Calculated properties

When Ni5PdS8 in F-43m is calculated with DFT-r2SCAN, the average Bader charge of Ni is 0.70 e, the average Bader charge of Pd is 0.32 e and the average Bader charge of S is -0.48 e.
We ran PET-OMAD-S (machine-learned potential) on Ru3W in Imm2, no. 44 (-1.5% uniaxial strain along [001]) and found that its E_strain is 3.608 meV per atom and its uniaxial stress (+ tensile, − compressive) is -5.481 GPa.
When Pt2CuGe in Cmcm is calculated with DFT-r2SCAN, the abs(CQ) for Ge is 24.7 MHz and the highest Ge NQR frequency is 4.10 MHz.
We ran WC on CuBiSrS2Se in Cmcm, no. 63 (on the lattice of SrYCuS2Se) and found that its effective mass of electrons is 0.30 mₑ.
When Zn4Cu2Mg in I4/mmm, no. 139 is calculated with DFT-r2SCAN, the volume-normalised absorption cross-section of a small spherical particle in water over 400–700 nm is 11 μm²/μm³ and the volume-normalised absorption cross-section of a small spherical particle in water over 700–1350 nm is 2.7 μm²/μm³.
We ran DFT-PBEsol on zircon VScO4 (at 6 GPa) and found that its lowest optical phonon frequency at Γ (imaginary shown as negative) is 61.43 cm-1.
We ran r²SCAN+rVV10 on ZrSnSe3Te in Pm, no. 6 and found that its mean Sn-site bond distance (CN = 6) is 2.781 Å.
We ran DFT-r2SCAN on PtRhCr2 in Pmm2, no. 25 and found that its electric field gradient Vzz at Rh is 1.68 ×10²¹ V/m² and its (Vxx − Vyy)/Vzz at the Rh site is 0.78.
When LaKCs2F6 in P21/c, no. 14 is calculated with DFT-r2SCAN, the electric field gradient Vzz at Cs is -4.08 ×10²¹ V/m², the (Vxx − Vyy)/Vzz at the Cs site is 0.40, the abs(CQ) for Cs is 0.339 MHz, the highest Cs NQR frequency is 0.071 MHz, the electric field gradient Vzz at K is 0.31 ×10²¹ V/m² and the (Vxx − Vyy)/Vzz at the K site is 0.60.
We ran EAM (force field) on Ag5Ti2 in R-3m, no. 166 and found that its Hill-averaged shear modulus GH is 29.90 GPa, its VRH Young's modulus is 81.48 GPa, its second-order elastic constant C11 is 151.7 GPa, its second-order elastic constant C12 is 77.88 GPa, its second-order elastic constant C13 is 66.49 GPa and its second-order elastic constant C33 is 165.0 GPa.
When RaLi3Sb2 in C2/m, no. 12 is calculated with DFT-HSE06, the calculated energy gap is 0.48 eV.
We ran DFT-HSE06 on ZnAgF4 in P21/c, no. 14 and found that its calculated energy gap is 2.71 eV.